Simulation summary

| crystal | space group | case | method | remark | result |
|---|---|---|---|---|---|
| SbOF$_3$ | No. 14 | - | r2SCAN+rVV10 | - | intralayer electron effective mass 0.59 m0; density of states effective mass for electrons 0.63 m0; effective density of states for electrons at T = 300 K 1.3e+19 cm⁻³; gap to the next-higher conduction band 1.58 eV; effective hole mass 25 m0; in-plane effective mass of holes 21 m0 |
| CaNi6B4 | P-3m1 | - | DFT-r2SCAN | - | density of states at the Fermi energy 0.52 per eV per atom |
| ordered Mg$_{0.2}$Cd$_{0.8}$Te | No. 160 | vacancy on the magnesium sublattice, defect formation energy minimized over growth conditions | r2SCAN+rVV10 with HSE06 band edges | - | defect formation energy with E$_F$ halfway between the VBM and CBM 1.31 eV |
| C$_{22}$H$_{15}$NOS | No. 2 | - | r2SCAN+rVV10 | - | per-atom electron population of the occupied C(2p) states 2.8; centre of gravity of the occupied C 2p states with respect to the top of the valence band -5.16 eV; per-atom electron population of the occupied H(1s) states 0.7; centre of gravity of the occupied H 1s states with respect to the top of the valence band -6.05 eV; per-atom electron population of the occupied O(2p) states 4.1; centre of gravity of the occupied O 2p states with respect to the top of the valence band -5.12 eV |
| Ru$_3$Ge$_7$ | No. 229 | - | r2SCAN+DMFT at 600 K with a fixed double counting | - | relative DMFT spectral weight of the magnetic ions at the poorer gap edge (taken as 0 for no gap or a gap set by a wide band) 0.00 % |
| Pb2CdTeO6 | C2/c | Cd and Pb on each other's sites, charge: 0 | DFT-r2SCAN | - | formation energy of a pair of neighbouring anti-site defects 0.80 eV |
| Pd3Ge4 | R-3m | - | DFT-PBEsol | - | density 8.44 g cm⁻³; energy relative to the most stable decomposition products 107 meV/atom; total DOS at the Fermi energy 0.37 per eV per atom |
| monoclinic HfO$_2$ | No. 14 | pair made of lanthanum on the hafnium site and magnesium on the hafnium site | PBE0 | the host may rearrange around La_Hf–Mg_Hf(+2); the host may rearrange around La_Hf–Mg_Hf(0) | (+2/0) defect level above the top of the valence band 0.54 eV |
| BiRbF$_6$ | No. 148 | - | DFT-r2SCAN | - | effective mass of electrons 1.30 m0 |
| AuK$_2$Cs$_3$Sb$_2$ | No. 166 | - | DFT-r2SCAN | - | static dielectric constant κ 12 |
| CrP | Pnma | - | DFT-r2SCAN | - | vibrational contribution to the free energy at 50 K 50 meV/atom; vibrational contribution to the free energy at 100 K 49 meV/atom; vibrational contribution to the free energy at 200 K 40 meV/atom; vibrational contribution to the free energy at 298 K 21 meV/atom; vibrational contribution to the free energy at 600 K -74 meV/atom; vibrational contribution to the free energy at 1000 K -259 meV/atom |
| I4$_1$/amd BaCu$_2$O$_2$(100) contacted by I4/mmm ZrH$_2$(101) | - | - | r2SCAN+rVV10 with HSE06 band edges | this method failed a lab check: a barrier's change between two metals on one substrate | n-type SBH 0.355 eV; p-type SBH 2.23 eV |
| amorphous zinc tin gallium oxide (Sn/(Zn+Sn+Ga) = 0.32, Ga/(Zn+Sn+Ga) = 0.27) | - | - | r2SCAN+rVV10 | a learned potential made the glass | harmonic lattice specific heat C$_V$ at 100 K 0.193 J/g·K; harmonic lattice specific heat C$_V$ at 150 K 0.282 J/g·K; harmonic lattice specific heat C$_V$ at 200 K 0.351 J/g·K; harmonic lattice specific heat C$_V$ at 250 K 0.402 J/g·K; harmonic lattice specific heat C$_V$ at 300 K 0.440 J/g·K; harmonic lattice specific heat C$_V$ at 400 K 0.487 J/g·K |
| GaRuU (10-10) surface | No. 189 | 17.4-Å-thick slab | DFT (LDA) | doubtful: it includes the strain energy of another functional's geometry | γ$_{surf}$ 2.0 J m-2 |
| HgCs$_2$Cl$_4$ | No. 62 | - | BLYP | - | heat of formation -1.5 eV atom⁻¹ |
| Sc6PtCu5 | Cmmm | (010) surface, 6.8 Å film | DFT-PBEsol | - | N(E) within ~0.2 eV of E$_F$ 0.914 states/eV per atom |